Q: What does PET-OMat-S+D3(BJ) (machine-learned potential) give for a sheet of BiSb3Te6 (Pm) (1 layer)?
A: The cleavage energy is 0.38 J m-2.

Q: What does SCAN give for GaAl2PAs2 (P3m1)?
A: The hole conductivity effective mass (directional harmonic mean) is 0.222 mₑ.

Experimentally, GaP (F-43m) has an electron mass of 0.34 m_e (minimum on [100] axis, liquid-helium temperature).
Task: estimate the PBEsol result for zinc-blende GaP (F-43m).
Answer: electron band mass 0.32 mₑ

In experiments on CoGeO3 (phase not stated), the Néel temperature is 41 K.
Q: What does PBE force theorem, Monte Carlo give for rhombohedral CoGeO₃ (R3̄) (transition: Néel)?
A: The Néel temperature T_N from force-theorem exchange parameters is 185 K.